When orthorhombic Sn₂GeSi₇ [Imm2] is calculated with GFN1-xTB (tight binding), the cell volume V is 479.2 Å³ and the number of atoms in the cell is 20. When rock-salt TiC [Fm3̄m] is calculated with DFT-PBEsol, the volume of the unit cell is 79.21 Å³ and the number of atoms in the cell is 8. We ran DFT-PBEsol on cubic Ga₄SbP₃ [P4̄3m] and found that its cell volume V is 176.2 Å³, its number of formula units Z is 1 and its volume per atom is 22.03 Å³. We ran DFT-r2SCAN on orthorhombic ScSCl [Pmmn] and found that its volume of the unit cell is 145.1 Å³ and its number of formula units Z is 2.